Crystal, Space group, Theory, Volume of the unit cell [Å³], Number of formula units Z
Na2In2SiS6, Cc, HSE06, 1128, 4